DFT results

| formula | functional | remark | calculated Eg (Tauc) [eV] |
|---|---|---|---|
| Sb0.4Te0.05Se0.55 glass | r2SCAN with HSE06's shift | a learned potential made the glass; this method failed a lab check: Tauc gap, between like materials | 1.29 |